DFT-r2SCAN run on erlichmanite (OsS₂) finished: volume of the unit cell = 179.3 Å³, number of atoms in the cell = 12